Task: estimate the PBEsol+DMFT result for Sc2Ni2Ge (scandium nickel germanide) (space group Immm) (+2% (010) biaxial strain).
Answer: largest persistent d-electron local moment in the paramagnet 0.039 Bohr magnetons, largest instantaneous d-shell moment m_inst 0.995 Bohr magnetons and quasiparticle mass renormalization 1.083

Q: What does PBEsol+DMFT give for Fe2PbO4 (space group Fd-3m) (remark: not the ground state)?
A: The largest persistent d-electron local moment in the paramagnet is 4.765 Bohr magnetons and the largest instantaneous d-shell moment m_inst is 4.787 Bohr magnetons.

Task: estimate the PBEsol+DMFT result for the Ba-Ca-Ni compound BaCaNi (space group P2_1/m) (+2% axial strain in the [100] direction).
Answer: largest persistent d-electron local moment in the paramagnet 0.084 Bohr magnetons, largest instantaneous d-shell moment m_inst 0.884 Bohr magnetons and quasiparticle mass renormalization 1.142

Task: estimate the PBEsol+DMFT result for bismuth on the calcium site in SrCaNb2O6 (strontium calcium niobium oxide) (space group I-42m) (1 of 4 replaced).
Answer: largest persistent d-electron local moment in the paramagnet 0.151 Bohr magnetons and largest instantaneous d-shell moment m_inst 1.474 Bohr magnetons

Q: What does PBEsol+DMFT give for NiAl4Si (nickel aluminum silicide) (space group P4/mmm)?
A: The largest persistent d-electron local moment in the paramagnet is 0.012 Bohr magnetons, the largest instantaneous d-shell moment m_inst is 0.949 Bohr magnetons and the quasiparticle mass renormalization is 1.025.

Q: What does PBEsol+DMFT give for LiAg3Ru2O6 (lithium silver ruthenium oxide) (space group C2/m)?
A: The largest persistent d-electron local moment in the paramagnet is 1.591 Bohr magnetons and the largest instantaneous d-shell moment m_inst is 2.012 Bohr magnetons.

Task: estimate the PBEsol+DMFT result for the Ti-Hf-Nb-In compound Ti6HfNb2In3 (space group Cmmm).
Answer: largest persistent d-electron local moment in the paramagnet 0.196 Bohr magnetons, largest instantaneous d-shell moment m_inst 1.739 Bohr magnetons and quasiparticle mass renormalization 1.160

Task: estimate the PBEsol+DMFT result for the Cr-Co compound Cr5Co3 (space group Cmmm).
Answer: largest persistent d-electron local moment in the paramagnet 0.382 Bohr magnetons, largest instantaneous d-shell moment m_inst 2.022 Bohr magnetons and quasiparticle mass renormalization 1.488

Q: What does PBEsol+DMFT give for LaRuIrAsP (space group C222)?
A: The largest persistent d-electron local moment in the paramagnet is 0.026 Bohr magnetons, the largest instantaneous d-shell moment m_inst is 1.450 Bohr magnetons and the quasiparticle mass renormalization is 1.034.

Q: What does PBEsol+DMFT give for the (100) surface of HfNb2Ga2 (space group P4/mbm) (7.0 Å film)?
A: The largest persistent d-electron local moment in the paramagnet is 0.299 Bohr magnetons, the largest instantaneous d-shell moment m_inst is 1.837 Bohr magnetons and the quasiparticle mass renormalization is 1.118.

Q: What does PBEsol+DMFT give for CrCoGe (space group P-62m)?
A: The largest persistent d-electron local moment in the paramagnet is 2.511 Bohr magnetons and the largest instantaneous d-shell moment m_inst is 3.026 Bohr magnetons.

Task: estimate the PBEsol+DMFT result for the Ni-Cu-Co compound Ni3Cu2Co2 (space group C2/m).
Answer: largest persistent d-electron local moment in the paramagnet 1.027 Bohr magnetons, largest instantaneous d-shell moment m_inst 1.661 Bohr magnetons and quasiparticle mass renormalization 2.463

Task: estimate the PBEsol+DMFT result for Bi substituting for Si in Co2HfSi2 (space group I4/mmm) (25% Bi).
Answer: largest persistent d-electron local moment in the paramagnet 0.210 Bohr magnetons and largest instantaneous d-shell moment m_inst 1.356 Bohr magnetons

Q: What does PBEsol+DMFT give for the Ti-Re-Co compound TiReCo4 (space group F-43m) (at the lattice parameters of TiMnCo4)?
A: The largest persistent d-electron local moment in the paramagnet is 0.392 Bohr magnetons, the largest instantaneous d-shell moment m_inst is 1.607 Bohr magnetons and the quasiparticle mass renormalization is 1.489.

Q: What does PBEsol+DMFT give for Fe2IrAl3 (space group P4/mmm)?
A: The largest persistent d-electron local moment in the paramagnet is 0.495 Bohr magnetons, the largest instantaneous d-shell moment m_inst is 1.686 Bohr magnetons and the quasiparticle mass renormalization is 1.607.

Task: estimate the PBEsol+DMFT result for Mn3Al9Si (space group P63/mmc).
Answer: largest persistent d-electron local moment in the paramagnet 0.851 Bohr magnetons and largest instantaneous d-shell moment m_inst 2.061 Bohr magnetons